Formula; Symmetry; Theory; Remark; Result; measured
MnAuF6; C2/c; r2SCAN+U; -; "E_hull 40 meV/atom; ρ 5.63 g cm⁻³; formation energy E_f calculated with spin–orbit coupling (SOC) -1.934 eV atom⁻¹"; -
RbEuMnO3; Cmcm; r2SCAN+U; -; "E_hull 95 meV/atom; ρ 5.09 g cm⁻³"; -
B6P; R-3m; r²SCAN; -; "E_hull 0.0 meV/atom; atomization energy per atom 6.12 eV atom⁻¹; ρ 2.61 g cm⁻³"; density = 2.599 g/cm³ (boron carbide type, 300 K, pycnometric)
RbNa2AsS4; I-42m; r2SCAN+rVV10; -; "E_hull 8 meV/atom; atomization energy per atom 3.28 eV atom⁻¹; ρ 2.64 g cm⁻³"; -
KCu2H3P2O8F2; C2/m; r²SCAN; -; "E_hull 5 meV/atom; atomization energy per atom 4.43 eV atom⁻¹; ρ 3.32 g cm⁻³"; -
NaHoCdCl6; P-31c; r2SCAN+rVV10; 4f levels left out; "E_hull 6 meV/atom; ρ 3.65 g cm⁻³"; -
BaAgIrF6; P312; r²SCAN; -; "E_hull 99 meV/atom; atomization energy per atom 4.26 eV atom⁻¹; ρ 5.73 g cm⁻³; formation energy E_f calculated with spin–orbit coupling (SOC) -2.349 eV atom⁻¹"; -
NaEuCu2F8; I422; r2SCAN+U; -; "E_hull 0.0 meV/atom; ρ 5.01 g cm⁻³"; -
Ra(OH)Cl·2H2O; P4/nmm; r2SCAN+rVV10; -; "E_hull 0.0 meV/atom; atomization energy per atom 3.93 eV atom⁻¹; ρ 4.37 g cm⁻³; formation energy E_f calculated with spin–orbit coupling (SOC) -1.604 eV atom⁻¹"; -
MgInAlO4; P4122; r²SCAN; -; "E_hull 77 meV/atom; atomization energy per atom 5.36 eV atom⁻¹; ρ 5.04 g cm⁻³"; -
Cs2Hg3Se4; Ibam; r2SCAN+rVV10; -; "E_hull 0.0 meV/atom; atomization energy per atom 2.38 eV atom⁻¹; ρ 6.81 g cm⁻³; formation energy E_f calculated with spin–orbit coupling (SOC) -0.761 eV atom⁻¹"; density = 6.83 g/cm³ (orthorhombic, X-ray density)
C12H8Cl2N2O5; Cc; r2SCAN+rVV10; -; "E_hull 289 meV/atom; atomization energy per atom 5.11 eV atom⁻¹; ρ 1.85 g cm⁻³"; -